{"formula": "Ca4Al6O12(SO4)", "sg": "I-4", "xc": "DFT-r2SCAN", "mean net atomic charge of Ca from Bader analysis [e]": 1.65, "mean net atomic charge of Al from Bader analysis [e]": 2.57, "mean net atomic charge of S from Bader analysis [e]": 4.09, "mean net atomic charge of O from Bader analysis [e]": -1.63}
{"formula": "LaMg4Ni", "sg": "Pmma", "xc": "DFT-r2SCAN", "mean net atomic charge of La from Bader analysis [e]": 1.00, "mean net atomic charge of Mg from Bader analysis [e]": 0.74, "mean net atomic charge of Ni from Bader analysis [e]": -3.95}
{"formula": "ordered Mg0.75Cd0.25S", "sg": "P-43m", "xc": "DFT-r2SCAN", "mean net atomic charge of Mg from Bader analysis [e]": 1.68, "mean net atomic charge of Cd from Bader analysis [e]": 0.93, "mean net atomic charge of S from Bader analysis [e]": -1.49}
{"formula": "Sc2V4Ga3C3", "sg": "C2/c", "xc": "DFT-r2SCAN", "mean net atomic charge of Sc from Bader analysis [e]": 1.60, "mean net atomic charge of V from Bader analysis [e]": 1.22, "mean net atomic charge of Ga from Bader analysis [e]": -0.84, "mean net atomic charge of C from Bader analysis [e]": -1.85}
{"formula": "KAuF4", "sg": "I4/mcm", "xc": "DFT-r2SCAN", "mean net atomic charge of K from Bader analysis [e]": 0.92, "mean net atomic charge of Au from Bader analysis [e]": 1.55, "mean net atomic charge of F from Bader analysis [e]": -0.62}
{"formula": "Tl4CaPu3O12", "sg": "Im-3m", "xc": "r2SCAN+U", "mean net atomic charge of Tl from Bader analysis [e]": 0.78, "mean net atomic charge of Ca from Bader analysis [e]": 1.65, "mean net atomic charge of Pu from Bader analysis [e]": 2.69, "mean net atomic charge of O from Bader analysis [e]": -1.07}
{"formula": "Y3Rh8Zn", "sg": "R3m", "xc": "DFT-r2SCAN", "mean net atomic charge of Y from Bader analysis [e]": 1.70, "mean net atomic charge of Rh from Bader analysis [e]": -0.68, "mean net atomic charge of Zn from Bader analysis [e]": 0.33}
{"formula": "BaSrYWO6", "sg": "P2", "xc": "r2SCAN+U", "mean net atomic charge of Ba from Bader analysis [e]": 1.57, "mean net atomic charge of Sr from Bader analysis [e]": 1.64, "mean net atomic charge of Y from Bader analysis [e]": 2.20, "mean net atomic charge of W from Bader analysis [e]": 2.87, "mean net atomic charge of O from Bader analysis [e]": -1.38}
{"formula": "C15H11AgCl3N5O3", "sg": "P-1", "xc": "r2SCAN+rVV10", "mean net atomic charge of Ag from Bader analysis [e]": 0.66, "mean net atomic charge of C from Bader analysis [e]": 0.16, "mean net atomic charge of O from Bader analysis [e]": -0.58, "mean net atomic charge of N from Bader analysis [e]": -0.40, "mean net atomic charge of H from Bader analysis [e]": 0.12, "mean net atomic charge of Cl from Bader analysis [e]": -0.19}
{"formula": "AgGa11Sn", "sg": "C2/m", "xc": "DFT-r2SCAN", "mean net atomic charge of Ag from Bader analysis [e]": -0.32, "mean net atomic charge of Ga from Bader analysis [e]": 0.02, "mean net atomic charge of Sn from Bader analysis [e]": 0.09}
{"formula": "Co7Sn8", "sg": "P2/m", "xc": "DFT-r2SCAN", "mean net atomic charge of Co from Bader analysis [e]": -0.28, "mean net atomic charge of Sn from Bader analysis [e]": 0.25}
{"formula": "ZrSeI", "sg": "Pmmn", "xc": "r2SCAN+rVV10", "mean net atomic charge of Zr from Bader analysis [e]": 1.79, "mean net atomic charge of Se from Bader analysis [e]": -1.22, "mean net atomic charge of I from Bader analysis [e]": -0.56}
{"formula": "Ag3InCl6", "sg": "P21/c", "xc": "DFT-r2SCAN", "mean net atomic charge of Ag from Bader analysis [e]": 0.65, "mean net atomic charge of In from Bader analysis [e]": 1.73, "mean net atomic charge of Cl from Bader analysis [e]": -0.61}
{"formula": "La3GaGe", "sg": "Pmmn", "xc": "DFT-r2SCAN", "mean net atomic charge of La from Bader analysis [e]": 1.04, "mean net atomic charge of Ga from Bader analysis [e]": -1.43, "mean net atomic charge of Ge from Bader analysis [e]": -1.69}
{"formula": "YNi4ZnGa2", "sg": "R-3m", "xc": "DFT-r2SCAN", "mean net atomic charge of Y from Bader analysis [e]": 1.70, "mean net atomic charge of Ni from Bader analysis [e]": -0.54, "mean net atomic charge of Zn from Bader analysis [e]": 0.24, "mean net atomic charge of Ga from Bader analysis [e]": 0.11}
{"formula": "Rb2ZnGe2O6", "sg": "C2221", "xc": "DFT-r2SCAN", "mean net atomic charge of Rb from Bader analysis [e]": 0.87, "mean net atomic charge of Zn from Bader analysis [e]": 1.33, "mean net atomic charge of Ge from Bader analysis [e]": 2.43, "mean net atomic charge of O from Bader analysis [e]": -1.32}
{"formula": "Zr5FeBi3", "sg": "P-62m", "xc": "DFT-r2SCAN", "mean net atomic charge of Zr from Bader analysis [e]": 1.07, "mean net atomic charge of Fe from Bader analysis [e]": -1.13, "mean net atomic charge of Bi from Bader analysis [e]": -1.40}
{"formula": "Pt8B2P", "sg": "C2/m", "xc": "DFT-r2SCAN", "mean net atomic charge of Pt from Bader analysis [e]": -0.18, "mean net atomic charge of B from Bader analysis [e]": 0.50, "mean net atomic charge of P from Bader analysis [e]": 0.44}
{"formula": "AuAlTe", "sg": "C2/m", "xc": "r2SCAN+rVV10", "mean net atomic charge of Au from Bader analysis [e]": -1.49, "mean net atomic charge of Al from Bader analysis [e]": 2.05, "mean net atomic charge of Te from Bader analysis [e]": -0.57}
{"formula": "La2VRh3As4", "sg": "P-4m2", "xc": "DFT-r2SCAN", "mean net atomic charge of La from Bader analysis [e]": 1.58, "mean net atomic charge of V from Bader analysis [e]": 0.93, "mean net atomic charge of Rh from Bader analysis [e]": -0.60, "mean net atomic charge of As from Bader analysis [e]": -0.58}
{"formula": "phenacite-type Ge3N4", "xc": "DFT-r2SCAN", "mean net atomic charge of Ge from Bader analysis [e]": 2.20, "mean net atomic charge of N from Bader analysis [e]": -1.65}
{"formula": "C34H22S4", "sg": "C2/m", "xc": "r2SCAN+rVV10", "mean net atomic charge of C from Bader analysis [e]": -0.06, "mean net atomic charge of H from Bader analysis [e]": 0.06, "mean net atomic charge of S from Bader analysis [e]": 0.21}
{"formula": "NaLi2PaS4", "sg": "P2/m", "xc": "DFT-r2SCAN", "mean net atomic charge of Na from Bader analysis [e]": 0.85, "mean net atomic charge of Li from Bader analysis [e]": 0.91, "mean net atomic charge of Pa from Bader analysis [e]": 2.34, "mean net atomic charge of S from Bader analysis [e]": -1.25}
{"formula": "Ba4CeIr3O12", "sg": "C2/m", "xc": "DFT-r2SCAN", "mean net atomic charge of Ba from Bader analysis [e]": 1.62, "mean net atomic charge of Ce from Bader analysis [e]": 2.27, "mean net atomic charge of Ir from Bader analysis [e]": 1.66, "mean net atomic charge of O from Bader analysis [e]": -1.15}
{"formula": "La2Am", "sg": "R-3m", "xc": "DFT-r2SCAN", "mean net atomic charge of La from Bader analysis [e]": 0.07, "mean net atomic charge of Am from Bader analysis [e]": -0.14}
{"formula": "SrAg2Zn4", "sg": "I4/mmm", "xc": "DFT-r2SCAN", "mean net atomic charge of Sr from Bader analysis [e]": 1.30, "mean net atomic charge of Ag from Bader analysis [e]": -0.35, "mean net atomic charge of Zn from Bader analysis [e]": -0.15}
{"formula": "C24H16Br4Cu2FeN8", "sg": "P-1", "xc": "r2SCAN+rVV10", "mean net atomic charge of Cu from Bader analysis [e]": 0.66, "mean net atomic charge of Fe from Bader analysis [e]": 1.41, "mean net atomic charge of C from Bader analysis [e]": 0.29, "mean net atomic charge of N from Bader analysis [e]": -1.37, "mean net atomic charge of H from Bader analysis [e]": 0.10, "mean net atomic charge of Br from Bader analysis [e]": -0.06}
{"formula": "Sc3MoAl8", "sg": "R3m", "xc": "DFT-r2SCAN", "mean net atomic charge of Sc from Bader analysis [e]": 1.38, "mean net atomic charge of Mo from Bader analysis [e]": -0.53, "mean net atomic charge of Al from Bader analysis [e]": -0.45}
{"formula": "Sr6Bi3P", "sg": "P21/c", "xc": "r2SCAN+rVV10", "mean net atomic charge of Sr from Bader analysis [e]": 1.38, "mean net atomic charge of Bi from Bader analysis [e]": -2.06, "mean net atomic charge of P from Bader analysis [e]": -2.14}
{"formula": "KTlBeF6", "sg": "P21/m", "xc": "DFT-r2SCAN", "mean net atomic charge of K from Bader analysis [e]": 0.91, "mean net atomic charge of Tl from Bader analysis [e]": 2.02, "mean net atomic charge of Be from Bader analysis [e]": 1.78, "mean net atomic charge of F from Bader analysis [e]": -0.79}
{"formula": "Sc6GeSi2Se3", "sg": "C2/m", "xc": "DFT-r2SCAN", "mean net atomic charge of Sc from Bader analysis [e]": 1.62, "mean net atomic charge of Ge from Bader analysis [e]": -1.82, "mean net atomic charge of Si from Bader analysis [e]": -1.85, "mean net atomic charge of Se from Bader analysis [e]": -1.40}
{"formula": "SmZnTl", "sg": "P63/mmc", "xc": "DFT-r2SCAN", "mean net atomic charge of Sm from Bader analysis [e]": 1.45, "mean net atomic charge of Zn from Bader analysis [e]": -0.27, "mean net atomic charge of Tl from Bader analysis [e]": -1.18}